| crystal | symmetry | functional | plasma frequency ωp of the free electrons [eV] |
|---|---|---|---|
| epsilon-Mn4N | - | r2SCAN, from the optical spectrum | 3.26 |
| CuIn2Se4 | Fd-3m, cubic | r2SCAN+rVV10, from the optical spectrum | 2.23 |
| Ge2Se3 | R-3m, rhombohedral | r2SCAN, from the optical spectrum | 4.06 |
| Ba2TaMoO6 | P4/mmm, tetragonal | r2SCAN, from the optical spectrum | 2.00 |
| MgCu2Sn | Fm-3m, cubic | r2SCAN, from the optical spectrum | 5.84 |
| Sc3Hf2N4 | P-3m1, trigonal | r2SCAN, from the optical spectrum | 3.08 |